Calculated properties

| crystal | space group | theory | result |
|---|---|---|---|
| InGaAl4P2Sb4 | Cm | r²SCAN+D3(BJ)-ATM+SOC | volume of the conventional unit cell 639.3 Å³; number of formula units Z 2 |
| CuMnO2 | P-1 | GGA-PBEsol | volume of the conventional unit cell (Z = 1) 44.66 Å³ |
| InAlPAs | P3m1 | GGA-PBEsol | unit-cell volume 96.08 Å³; number of formula units Z 1; volume per atom 24.02 Å³ |
| Sc2PdAl | P4/mmm | r²SCAN | cell volume (Z = 1) 74.56 Å³; volume per atom 18.64 Å³ |
| Ag2In3Sn | Fmm2 | r²SCAN-L | conventional cell volume (24 atoms) 557.5 Å³; volume per atom 23.23 Å³ |
| MgZnO2 | P4/mmm | PET-OMAD-S+D3(BJ) (machine-learned potential) | unit cell volume 37.36 Å³; number of atoms in the cell 4; volume per atom 9.341 Å³ |
| B2SO6 | Ibam | HSE | cell volume V (36 atoms) 350.3 Å³; volume per atom 9.730 Å³ |
| Sc2Te3 | R-3c | r²SCAN | unit cell volume (hexagonal axes, 30 atoms) 915.6 Å³ |
| NaZnBi6 | P3m1 | r²SCAN | unit-cell volume (80 atoms) 2585 Å³ |
| WZ InAs | - | PBE+D3(BJ) | unit cell volume (Z = 2) 113.4 Å³; volume per atom 28.35 Å³ |
| Pb2SnCl6 | Pnma | r²SCAN+rVV10 | cell volume V 929.5 Å³; number of atoms in the cell 36 |
| ThCr2Si2-type BaPd2As2 | - | r²SCAN | unit cell volume (10 atoms) 212.7 Å³ |